Simulation summary

Task: estimate the r²SCAN+U result for LiMn2SbO6 [R3].
Answer: m* of holes parallel to the (001) plane 1.5 m₀ and hole eff. mass (c direction) 1.4 m₀

Q: What does r²SCAN give for Dy2O2(CN2) [P-3m1, #164]?
A: The m* of holes parallel to the (001) plane is 2.8 m₀ and the hole eff. mass (c direction) is 3.3 m₀.

Q: What does r²SCAN+rVV10 give for CsZnCmS3 [Cmcm]?
A: The hole effective mass along [100] is 0.77 m₀, the effective hole mass parallel to b is 6.3 m₀ and the hole eff. mass (c direction) is 9.0 m₀.

Task: estimate the r²SCAN result for ZnThN2 [R-3m, #166].
Answer: m* of holes parallel to the (001) plane 0.83 m₀ and hole eff. mass (c direction) 1.0 m₀

Q: What does r²SCAN give for BaCe2AgS5 [I4/mcm, #140]?
A: The m* of holes parallel to the (001) plane is 27 m₀.

Q: What does r²SCAN give for CuAuS4 [P2_1/m, #11]?
A: The hole effective mass at 18° from the c axis is 0.71 m₀, the effective hole mass parallel to b is 1.2 m₀ and the effective mass of holes at 18° to the bc-plane normal is 1.6 m₀.

Task: estimate the r²SCAN+U result for monoclinic tungsten(IV) oxide.
Answer: hole effective mass at 4° from the c axis 0.78 m₀, effective hole mass parallel to b 0.83 m₀ and effective mass of holes at 4° to the bc-plane normal 9.8 m₀

Q: What does r²SCAN give for AgAl2O(BO3)2 [C2, #5]?
A: The hole effective mass at 4° from the c* axis is 2.7 m₀, the effective hole mass parallel to b is 6.2 m₀ and the mh at 4° to [100] is 6.3 m₀.